{"formula": "Ni8ZnSi2", "sg": "C2/m", "xc": "DFT-r2SCAN", "imaginary part of the dielectric constant due to interband transitions at 3 eV": 8.8, "imaginary part of the dielectric constant due to interband transitions at 5 eV": 7.2}
{"formula": "orthorhombic Pd2Pt2P", "sg": "Ccc2", "xc": "DFT-r2SCAN", "imaginary part of the dielectric constant due to interband transitions at 3 eV": 12, "imaginary part of the dielectric constant due to interband transitions at 5 eV": 8.2}